DFT results

Q: What does DFT (PBEsol) give for Zn6Se3TeS2 in P2, no. 3?
A: The unit-cell volume is 239.6 Å³ and the number of atoms in the cell is 12.

Task: estimate the DFT (r2SCAN) result for CsRb2Fe8Te8 in Immm, no. 71.
Answer: volume of the unit cell (38 atoms) 1126 Å³

Task: estimate the DFT (LDA) result for BaMnSb in P4/nmm, no. 129 (remark: not the ground state).
Answer: volume of the unit cell (Z = 2) 161.3 Å³

Task: estimate the DFT (r2SCAN) result for LaN2 in Fm-3m, no. 225.
Answer: volume of the unit cell (12 atoms) 198.0 Å³ and volume per atom 16.50 Å³

Q: What does PET-OMat-S (machine-learned potential) give for HfZrO4 in P-4m2?
A: The cell volume (6 atoms) is 68.38 Å³.

Q: What does MACE-MPA-0 (machine-learned potential) give for ScAg5 in P4/mmm?
A: The unit cell volume is 112.6 Å³ and the number of formula units Z is 1.

Q: What does r2SCAN+rVV10 give for SrSn2Sb2 in P-3m1, no. 164?
A: The conventional cell volume (Z = 1) is 170.9 Å³.

Q: What does DFT (PBEsol) give for CdPb4Te2Se3 in Cm, no. 8?
A: The conventional cell volume (20 atoms) is 589.6 Å³.

Task: estimate the DFT (r2SCAN) result for HfPt3Ag2 in P4mm, no. 99.
Answer: unit cell volume 197.6 Å³ and number of atoms in the cell 12

Task: estimate the r2SCAN+rVV10 result for tristrontium aluminate (Sr3Al2O6) in I4/mmm, no. 139.
Answer: unit cell volume (22 atoms) 281.2 Å³ and volume per atom 12.78 Å³

Q: What does PET-OMAD-S (machine-learned potential) give for SiGe in P-3m1?
A: The unit-cell volume (4 atoms) is 84.99 Å³.

Task: estimate the MACE-MPA-0 (machine-learned potential) result for ScLuAl2O6 in I-42m, no. 121.
Answer: cell volume (Z = 2) 194.7 Å³

Q: What does SevenNet-0 (machine-learned potential) give for KCu2NbS4 in Ama2, no. 40?
A: The cell volume (Z = 4) is 775.2 Å³.

Q: What does DFT (PBE) give for rock-salt ScAs in Fm-3m?
A: The unit cell volume is 164.7 Å³ and the number of formula units Z is 4.

Q: What does DFT (PBE) give for CoVO4 in Cmmm, no. 65?
A: The volume of the unit cell is 111.6 Å³, the number of atoms in the cell is 12 and the volume per atom is 9.298 Å³.

Q: What does DFT (PBEsol) give for CaBe2PAs in I4mm, no. 107?
A: The unit cell volume is 160.6 Å³ and the number of atoms in the cell is 10.

Task: estimate the MACE-MPA-0 (machine-learned potential) result for FeTeS in Pmn21 (remark: doubtful: it relaxed to a cell whose proportions differ from the given one's by over 8%).
Answer: unit-cell volume 103.1 Å³ and number of atoms in the cell 6

Q: What does DFT (r2SCAN) give for Al2ScInN4 in P2/m, no. 10?
A: The volume of the conventional unit cell is 81.08 Å³, the number of formula units Z is 1 and the volume per atom is 10.14 Å³.

Q: What does r2SCAN+rVV10 give for TaCN3 in R-3, no. 148?
A: The volume of the unit cell (hexagonal axes, 90 atoms) is 932.4 Å³.

Q: What does DFT (PBE) give for KHgSb in P63/mmc, no. 194?
A: The volume of the unit cell (6 atoms) is 221.4 Å³.

Q: What does DFT (PBEsol) give for Sr2Cu2O5 in Pbam, no. 55?
A: The unit cell volume is 217.9 Å³ and the number of atoms in the cell is 18.

Task: estimate the optB88-vdW result for ZnSnSSe in P2/m.
Answer: unit cell volume (Z = 2) 176.6 Å³

Q: What does DFT (PBEsol) give for BaCaAu2Si2 in Pmm2, no. 25?
A: The volume of the conventional unit cell is 145.5 Å³ and the number of formula units Z is 1.

Q: What does DFT (r2SCAN) give for Fe13Co3 in P4/mmm, no. 123?
A: The volume of the conventional unit cell is 183.7 Å³ and the number of formula units Z is 1.